First-principles data

MACE-MPA-0 (machine-learned potential) run on Ti3Sn (Cmcm) finished: cell volume V (Z = 4) = 286.9 Å³
DFT-PBE run on Li2NbSbO6 (R3) finished: unit cell volume (hexagonal axes, 30 atoms) = 321.6 Å³
r2SCAN+rVV10 run on Rb2PdPb5 (Cmcm, No. 63) finished: cell volume V (32 atoms) = 1264 Å³, volume per atom = 39.49 Å³
DFT-r2SCAN run on Mg12AgIn3 (P4/mmm, No. 123) finished: unit cell volume = 345.8 Å³, number of formula units Z = 1
DFT-r2SCAN run on K4MgCdSn2 (P-6m2, No. 187) finished: cell volume = 289.4 Å³, number of formula units Z = 1
DFT-r2SCAN run on SrCaPI (R3m, No. 160) finished: unit-cell volume (hexagonal axes) = 387.6 Å³, number of formula units Z = 3
DFT-PBE run on TiNb3Co8 (P-4m2) finished: unit cell volume (12 atoms) = 150.3 Å³
DFT-r2SCAN run on Mn4NO (I4_1md, No. 109) (remark: not the ground state; doubtful: it relaxed to a cell whose proportions differ from the given one's by over 8%) finished: cell volume V (Z = 4) = 305.3 Å³
DFT-HSE06 run on Ba2Ca2BiTe2Br (I4/mmm, No. 139) finished: unit cell volume = 623.0 Å³, number of atoms in the cell = 16
MACE-MPA-0 (machine-learned potential) run on FeGa2Te4 (P-42m, No. 111) (remark: not the ground state) finished: unit-cell volume = 218.7 Å³, number of atoms in the cell = 7
PBE+D3(BJ) run on CuPt-ordered GaAlAs2 finished: unit-cell volume (hexagonal axes) = 275.3 Å³, number of formula units Z = 3
DFT-r2SCAN run on CaCu6Ge2 (P4/mmm, No. 123) finished: volume of the conventional unit cell = 132.6 Å³, number of formula units Z = 1
revPBE+D3 run on NaSmP2S6 (P2_1/c, No. 14) finished: volume of the unit cell = 824.8 Å³, number of formula units Z = 4
r2SCAN+rVV10 run on rocksalt AgCl (Fm-3m, No. 225) finished: unit cell volume = 166.3 Å³, number of atoms in the cell = 8
PET-MAD-S 1.6+D3(BJ) (machine-learned potential) run on CsKAgSbCl6 (F-43m, No. 216) finished: unit cell volume (40 atoms) = 1184 Å³
DFT-HSE06 run on RhAsSe (P2_13, No. 198) finished: volume of the conventional unit cell = 208.6 Å³, number of atoms in the cell = 12